Computed values

MgAu₅ (#12) by r2SCAN → unit-cell volume (12 atoms) 208.6 Å³
Cs₂SnCl₂Br₂ (#139) by PBEsol → unit-cell volume (Z = 2) 541.7 Å³
Mg2Cd4Se4TeS (Cm) by PBEsol → unit-cell volume (24 atoms) 669.9 Å³
Ba₃AgZn₃ (#12) by r2SCAN → unit-cell volume (28 atoms) 912.0 Å³, volume per atom 32.57 Å³
Ta5Cr (C2/m) by PBEsol → unit-cell volume 199.5 Å³, number of atoms in the cell 12, volume per atom 16.62 Å³
NiZn₂Al₆ (#189) by PBEsol → unit-cell volume (9 atoms) 135.3 Å³
K2Mo2O7 (P-1) by revPBE (remark: it relaxed far from the starting structure) → unit-cell volume (Z = 2) 418.9 Å³
MgY2Al (Immm) by MS0 → unit-cell volume 198.5 Å³, number of formula units Z 2, volume per atom 24.81 Å³
MoNi3 (R-3m) by r2SCAN → unit-cell volume (hexagonal axes) 144.0 Å³, number of formula units Z 3
HfVO₄ (#7) by PBE → unit-cell volume (Z = 2) 129.1 Å³, volume per atom 10.76 Å³
CaMgGa6B2 (P3m1) by r2SCAN → unit-cell volume (10 atoms) 166.5 Å³, volume per atom 16.65 Å³
Al₃B₂P₄As (#8) by HSE06 → unit-cell volume 338.8 Å³, number of atoms in the cell 20, volume per atom 16.94 Å³